First-principles data

Calculations on MgPdPtZn intermetallic [I-4m2, No. 119] with DFT-r2SCAN yield an elastic constant (C11) of 219 GPa, an elastic constant (C12) of 107 GPa, an elastic constant (C13) of 127 GPa, an elastic constant (C33) of 172 GPa, an elastic constant (C44) of 85.0 GPa and an elastic constant (C66) of 81.0 GPa.
With DFT-r2SCAN, we obtain for calcium platinum indium germanide (Ca2Pt2InGe3) [Cm, No. 8] an elastic constant (C46) of 1.0 GPa.
Calculations on bismuth iron oxide (Bi25FeO39) [P1, No. 1] with r2SCAN+U yield an elastic constant (C45) of -10.2 GPa, an elastic constant (C46) of 0.1 GPa and an elastic constant (C56) of -1.1 GPa.
With DFT-r2SCAN, we obtain for La17Al4Ge9N33 [F-43m] an elastic constant (C11) of 213 GPa, an elastic constant (C12) of 97.8 GPa and an elastic constant (C44) of 57.9 GPa.
With DFT-r2SCAN, we obtain for SrPd4Al6 intermetallic [P-6m2, No. 187] an elastic constant (C11) of 175 GPa, an elastic constant (C12) of 85.4 GPa, an elastic constant (C13) of 82.1 GPa, an elastic constant (C33) of 187 GPa and an elastic constant (C44) of 52.5 GPa.
With DFT-r2SCAN, we obtain for Cu2SnSe2S [Cmc21, No. 36] an elastic constant (C44) of 19.5 GPa, an elastic constant (C55) of 21.8 GPa and an elastic constant (C66) of 25.1 GPa.
Calculations on BaSb2F12 [P-1] with r2SCAN+rVV10 yield an elastic constant (C11) of 55.5 GPa, an elastic constant (C12) of 15.2 GPa, an elastic constant (C13) of 15.4 GPa, an elastic constant (C22) of 53.4 GPa, an elastic constant (C23) of 17.8 GPa and an elastic constant (C33) of 45.3 GPa.
With DFT-r2SCAN, we obtain for Pd4AgAl intermetallic [P4/mmm, No. 123] an elastic constant (C11) of 224 GPa, an elastic constant (C12) of 109 GPa, an elastic constant (C13) of 146 GPa, an elastic constant (C33) of 192 GPa, an elastic constant (C44) of 81.8 GPa and an elastic constant (C66) of 48.4 GPa.
With r2SCAN+rVV10, we obtain for cesium bismuth selenide (Cs3Bi7Se12) [Cm, No. 8] an elastic constant (C11) of 51.9 GPa, an elastic constant (C12) of 15.6 GPa, an elastic constant (C13) of 23.7 GPa, an elastic constant (C22) of 65.6 GPa, an elastic constant (C23) of 22.1 GPa and an elastic constant (C33) of 47.1 GPa.
Calculations on Ba2Pt intermetallic [P42/mnm, No. 136] with DFT-r2SCAN yield an elastic constant (C11) of 35.2 GPa, an elastic constant (C12) of 20.6 GPa, an elastic constant (C13) of 19.2 GPa, an elastic constant (C33) of 43.5 GPa, an elastic constant (C44) of 11.7 GPa and an elastic constant (C66) of 15.8 GPa.
With DFT-r2SCAN, we obtain for ScZrGa6 intermetallic [P4/mmm, No. 123] an elastic constant (C11) of 141 GPa, an elastic constant (C12) of 78.1 GPa, an elastic constant (C13) of 64.4 GPa, an elastic constant (C33) of 153 GPa, an elastic constant (C44) of 33.0 GPa and an elastic constant (C66) of 43.4 GPa.
With DFT-r2SCAN, we obtain for NaHF2 (sodium hydrogen fluoride) [R-3m, No. 166] an elastic constant (C11) of 48.4 GPa, an elastic constant (C12) of 20.9 GPa, an elastic constant (C13) of 31.8 GPa, an elastic constant (C33) of 109 GPa, an elastic constant (C44) of 4.5 GPa and an elastic constant (C14) of -1.3 GPa.